{"compound": "tetragonal Cs₂PbBr₂Cl₄", "space_group": "I4/mmm", "method": "r²SCAN+rVV10", "volume of the conventional unit cell (18 atoms) [Å³]": 585.7, "volume per atom [Å³]": 32.54}
{"compound": "NbCoB", "space_group": "P21/m", "method": "DFT-r2SCAN", "cell volume V (Z = 6) [Å³]": 196.7}
{"compound": "Ga2Al2P3As", "space_group": "P3m1", "method": "r²SCAN+rVV10", "conventional cell volume (8 atoms) [Å³]": 166.8}
{"compound": "rhombohedral Y₃ScO₆", "space_group": "R3̄", "method": "DFT-HSE06", "cell volume (hexagonal axes, 60 atoms) [Å³]": 842.1}